First-principles data

Crystal & Space group & Theory & Density by the RPA [g/cm³] & measured \\
\hline
silicon diphosphate & #176 & derived from the RPA on the volume (on r2SCAN's orbitals) & 2.911 & SiP2O7 (AIII, monoclinic, P21/c): density 3.046 g/cm³ (single crystal, X-ray density, X-ray diffraction) \\